First-principles data

Task: estimate the r²SCAN+D3(BJ) result for the zirconium titanium hafnium sulfide ZrTiHfS6 in Cm.
Answer: volume per atom 21.4 Å³/atom

Q: What does PBEsol give for Cu<sub>2</sub>TlAlS<sub>3</sub>Se in P1?
A: The volume per atom is 20.6 Å³/atom.

Q: What does PET-OMat-S (machine-learned potential) give for LuCo5 in P6/mmm?
A: The volume per atom is 13.4 Å³/atom.

Task: estimate the r2SCAN result for CdLaAuGa in F-43m.
Answer: volume per atom 22.8 Å³/atom